lithiated spinel LiTiO<sub>2</sub> by r2SCAN => volume of the conventional unit cell (Z = 16) 577.3 Å³
NbP (space group #225) by SCAN => unit cell volume (8 atoms) 130.8 Å³
CoAg (space group #187) by LDA => conventional cell volume 26.53 Å³, number of atoms in the cell 2
GaSc3N4 (space group C2/m) by MACE-MPA-0 (machine-learned potential) => volume of the conventional unit cell 176.7 Å³, number of atoms in the cell 16, volume per atom 11.04 Å³
B20 CrSi by MACE-MPA-0 (machine-learned potential) => volume of the unit cell 100.3 Å³, number of formula units Z 4
Rh<sub>3</sub>SnBi (space group #62) by r2SCAN => cell volume V (Z = 4) 362.6 Å³, volume per atom 18.13 Å³
CrNp<sub>2</sub>Cl<sub>8</sub> (space group #12) by r2SCAN+U+rVV10 => cell volume V 563.4 Å³, number of atoms in the cell 22
ordered In<sub>0.5</sub>Ga<sub>0.5</sub>N (space group #8) by GFN1-xTB (tight binding) => volume of the conventional unit cell 238.8 Å³, number of atoms in the cell 16